First-principles data

We ran r2SCAN meta-GGA on RbMg(CO$_3$)F (P$\bar{6}$2m) and found that its cell volume V is 277.0 Å³ and its number of formula units Z is 3. We ran SevenNet-0 (machine-learned potential) on ZnSc$_2$O$_4$ (Fd$\bar{3}$m) and found that its conventional cell volume is 687.6 Å³, its number of atoms in the cell is 56 and its volume per atom is 12.28 Å³. We ran r2SCAN meta-GGA on YPt5Ge2 (Immm) and found that its volume of the unit cell is 275.2 Å³ and its number of atoms in the cell is 16. When GaAlSb$_2$ (P3m1) is calculated with PET-OMat-S (machine-learned potential), the unit cell volume is 120.6 Å³, the number of formula units Z is 1 and the volume per atom is 30.15 Å³.